Simulation summary

| Compound | Space group | Method | Remark | Relative energy vs. P4/mmm ordering [meV atom⁻¹] |
|---|---|---|---|---|
| orthorhombic PbPt6Ta | Amm2, #38 | BEEF-vdW | doubtful: it includes the strain energy of another functional's geometry | 18.95 |